Calculated properties

As5In6P (P3m1) by GFN1-xTB (tight binding) -> unit cell volume (Z = 1) 333.7 Å³, volume per atom 27.81 Å³
Y2HfNiCu2Al3 (Amm2) by r2SCAN -> cell volume (18 atoms) 319.9 Å³